## Ag3Au2Sn (space group Fddd, No. 70)
PBEsol results
volume of the conventional unit cell (Z = 8): 849.1 Å³
volume per atom: 17.69 Å³

## InAlSb2 (space group F-43m)
PBE+D3(BJ) results
unit-cell volume: 2067 Å³
number of formula units Z: 16
volume per atom: 32.30 Å³